Simulation summary

Compound & Symmetry & Functional & Remark & Result \\
\hline
InGaY2N4 (indium gallium yttrium nitride) & R3m, rhombohedral & LDA & - & cell volume V (hexagonal axes, 24 atoms) 365.8 Å³ \\
MgCdSTe & R3m & PBE & - & cell volume V (hexagonal axes) 353.3 Å³; number of atoms in the cell 12 \\
K2CrMoO2F4 & C2/m, monoclinic & PBE & - & cell volume V (20 atoms) 298.2 Å³; volume per atom 14.91 Å³ \\
LiMgSeH & R-3m, rhombohedral & r²SCAN & - & cell volume V (hexagonal axes) 440.2 Å³; number of atoms in the cell 24 \\
In4SbSe3 & I4/mmm & PBEsol & - & cell volume V 402.1 Å³; number of atoms in the cell 16; volume per atom 25.13 Å³ \\
Hf4Ru7As6 (hafnium ruthenium arsenide) & Amm2, orthorhombic & r²SCAN & - & cell volume V (34 atoms) 553.5 Å³ \\
In2Al3Sb5 (indium aluminum antimonide) & R-3m, rhombohedral & r²SCAN & - & cell volume V (hexagonal axes) 762.9 Å³; number of formula units Z 3; volume per atom 25.43 Å³ \\
ScTaB2 & Pmn21 & PET-MAD-S 1.6 (machine-learned potential) & - & cell volume V 95.79 Å³; number of atoms in the cell 8; volume per atom 11.97 Å³ \\
TiGe (titanium germanide) & Fm-3m, cubic & r²SCAN & - & cell volume V 138.8 Å³; number of formula units Z 4 \\
ScNi2Ir intermetallic & P4/mmm, tetragonal & r²SCAN & - & cell volume V 53.60 Å³; number of atoms in the cell 4 \\
CsCdBi intermetallic & P2_13, cubic & PBE & - & cell volume V 537.8 Å³; number of formula units Z 4 \\
4H-GaAs & - & r²SCAN & - & cell volume V 182.1 Å³; number of formula units Z 4 \\
WTiMo2Se8 (tungsten titanium molybdenum selenide) & Pm, monoclinic & rev-vdW-DF2 & - & cell volume V (Z = 1) 258.9 Å³ \\
RbCuSe (rubidium copper selenide) & I4/mmm, tetragonal & MACE-MPA-0 (machine-learned potential) & - & cell volume V (Z = 8) 878.3 Å³; volume per atom 36.59 Å³ \\
NbMo3O11 (niobium molybdenum oxide) & Cm, monoclinic & r²SCAN & - & cell volume V 415.8 Å³; number of atoms in the cell 30 \\
Mn2AlB2 MAB phase & Cmmm & PBEsol & - & cell volume V (10 atoms) 88.30 Å³; volume per atom 8.830 Å³ \\
YIr(BO3)2 & R-3 & r²SCAN & - & cell volume V (hexagonal axes) 316.2 Å³; number of formula units Z 3 \\
ScCu2InO4 (scandium copper indium oxide) & P-3m1, trigonal & PBE & - & cell volume V (Z = 1) 108.9 Å³ \\
GeSe2 & C222, orthorhombic & rev-vdW-DF2 & - & cell volume V (6 atoms) 157.4 Å³; volume per atom 26.23 Å³ \\
Y2Mo3Si4 & P21/c & r²SCAN & - & cell volume V (18 atoms) 301.9 Å³ \\
Ge2P2S6 & P2_1/c, monoclinic & r²SCAN & - & cell volume V (20 atoms) 462.4 Å³ \\
NbMoO4 (niobium molybdenum oxide) & Cmmm, orthorhombic & r2SCAN+U & - & cell volume V 143.6 Å³; number of atoms in the cell 12 \\
TiNiAl6 & C2/m & EAM (force field) & doubtful: it relaxed to a cell whose proportions differ from the given one's by over 8% & cell volume V (16 atoms) 259.2 Å³ \\
Lu2ZnTiO6 (lutetium zinc titanium oxide) & R-3, rhombohedral & PBEsol & - & cell volume V (hexagonal axes) 345.3 Å³; number of atoms in the cell 30 \\